Simulation summary

According to r²SCAN, Mo₂CrGe [P4₂/mmc] has a mean Cr spin magnetic moment including the spin polarization it induces of 1.95 μB.

At the r2SCAN+U level, EuMnBi₂ [I4/mmm] shows a mean Eu spin magnetic moment including the spin polarization it induces of 7.03 μB and a mean Mn spin magnetic moment including the spin polarization it induces of 4.59 μB.

At the r²SCAN level, V₆AuSb [Pm3̄] (remark: With all its spins parallel, the crystal lies 45 meV per spin above this order in r2SCAN, which is far less than in the model. So its spins don't follow the model, and none of these values can be relied on) shows a mean V spin magnetic moment including the spin polarization it induces of 1.61 μB.

According to r²SCAN, V₂MoS₆ [C2/m] (remark: The state that began with all its spins parallel has moments of quite other sizes, and lies 10 meV per spin above this order in r2SCAN+rVV10, which is far less than in the model. So its spins don't follow the model, and none of these values can be relied on) has a mean V spin magnetic moment including the spin polarization it induces of 0.43 μB.

According to r²SCAN, Sr₃Co₂O₄Cl₂ [I4/mmm] has a mean Co spin magnetic moment including the spin polarization it induces of 2.81 μB.

According to r2SCAN+rVV10, Fr₂NbBr₅Cl [I4mm] has a mean Nb spin magnetic moment including the spin polarization it induces of 1 μB.

According to r²SCAN, ZnFeIrO₆ [P3̄1c] has a mean Fe spin magnetic moment including the spin polarization it induces of 3.94 μB and a mean Ir spin magnetic moment including the spin polarization it induces of 2.39 μB.

According to r²SCAN, Cs₂RbZnF₆ [Fm3̄m] has a mean Zn spin magnetic moment including the spin polarization it induces of 1 μB.